Computed values

Crystal, Space group, Theory, N type limit below conduction band [eV]
Sr2VN3, C2/c, r2SCAN with HSE06 band edges, -0.89